DFT results

We ran r2SCAN+rVV10 on columbite-type CaNb2O6(100) covered by columbite-type MgNb2O6(100) and found that its work of separation is 2.76 J/m², its shortest distance across is 2.09 Å and its interface dipole is 2.50 eV.
We ran r2SCAN+rVV10 on R-3m SrZrN2(10-14) on Pnma SnSe(100) and found that its work of separation is 0.76 J/m², its shortest distance across is 2.12 Å and its interface dipole is -1.15 eV.
When tetragonal Rb2HgO2(001) covered by hexagonal InGaO3(0001), lattice match 2 is calculated with r2SCAN+rVV10, the work of separation is 0.371 J/m², the shortest distance across is 2.95 Å and the interface dipole is 1.23 eV.
When P63/mmc Ti3Al(10-10) on Fm-3m SnTe(100) is calculated with r2SCAN+rVV10 (remark: this method failed a lab check: work of separation), the work of separation is 2.24 J/m².
We ran r2SCAN+rVV10 on columbite-type CaNb2O6(010) covered by monoclinic ZrS3(001) and found that its work of separation is 0.31 J/m², its shortest distance across is 3.06 Å and its interface dipole is -0.35 eV.
We ran r2SCAN+rVV10 on monoclinic MnPS3(001) covered by trigonal MgBe2N2(0001) and found that its work of separation is 0.34 J/m², its shortest distance across is 2.95 Å and its interface dipole is 0.12 eV.
We ran r2SCAN+rVV10 on cuprite Cu2O(110) covered by rhombohedral CaCN2(01-12) and found that its work of separation is 1.09 J/m², its shortest distance across is 1.88 Å and its interface dipole is -0.83 eV.
When Fm-3m Ni(100) on P42/nmc HfO2(001) is calculated with r2SCAN+rVV10 (remark: this method failed a lab check: work of separation), the work of separation is 2.04 J/m².
When tetragonal GeO2(101) covered by rhombohedral MgCN2(01-12) is calculated with r2SCAN+rVV10, the work of separation is 0.846 J/m², the shortest distance across is 1.98 Å and the interface dipole is -1.27 eV.
When tetragonal InGaP2(112) [zincblende (110)] covered by rutile-type IrO2(100) is calculated with r2SCAN+rVV10 (remark: this method failed a lab check: work of separation), the work of separation is 2.46 J/m².
We ran r2SCAN+rVV10 on rhombohedral RbYS2(10-14) covered by monoclinic Ta2O5(100) and found that its work of separation is 0.67 J/m², its shortest distance across is 2.37 Å and its interface dipole is 1.01 eV.
We ran r2SCAN+rVV10 on P4/nmm SnO(001) on Fd-3m Si(110), fit 3 and found that its work of separation is 0.927 J/m², its shortest distance across is 2.60 Å and its interface dipole is -0.842 eV.